## orthorhombic YTaN₂ (space group Pnma, orthorhombic)
DFT-r2SCAN results
permittivity at 633 nm (ε1): 2.6
permittivity at 633 nm (ε2): 18

## Sr2Ir3CuGe4 (space group P-4m2)
DFT-r2SCAN results
permittivity at 633 nm (ε1): -8.2
permittivity at 633 nm (ε2): 11

## tetragonal CaRhGaGe₂ (space group I-4m2, tetragonal)
DFT-r2SCAN results
permittivity at 633 nm (ε1): 1.7
permittivity at 633 nm (ε2): 17

## rhombohedral SrCa₂Mg₂In₂ (space group R-3m, rhombohedral)
DFT-r2SCAN results
permittivity at 633 nm (ε1): -3.4
permittivity at 633 nm (ε2): 19

## La4AsPSe2 (space group P2/m)
r2SCAN+rVV10 results
permittivity at 633 nm (ε1): 5.0
permittivity at 633 nm (ε2): 1.0

## monoclinic WNi (space group P2₁/m, monoclinic)
DFT-r2SCAN results
permittivity at 633 nm (ε1): 4.3
permittivity at 633 nm (ε2): 25

## YbMgF4 (space group C2/c)
DFT-r2SCAN results
permittivity at 633 nm (ε1): 2.8
permittivity at 633 nm (ε2): 0.36

## YGa5 (space group Cmmm)
DFT-r2SCAN results
permittivity at 633 nm (ε1): -30
permittivity at 633 nm (ε2): 40

## tetragonal BaZn₃Al₄ (space group P4/mmm, tetragonal)
DFT-r2SCAN results
permittivity at 633 nm (ε1): 0.00
permittivity at 633 nm (ε2): 29

## cubic ZrNiCu₄ (space group F-43m, cubic)
DFT-r2SCAN results
permittivity at 633 nm (ε1): -8.5
permittivity at 633 nm (ε2): 31

## orthorhombic LaCoGa₄ (space group Cmcm, orthorhombic)
DFT-r2SCAN results
permittivity at 633 nm (ε1): -2.0
permittivity at 633 nm (ε2): 29

## tetragonal AgInBi₂ (space group P4/mmm, tetragonal)
r2SCAN+rVV10 results
permittivity at 633 nm (ε1): -6.8
permittivity at 633 nm (ε2): 29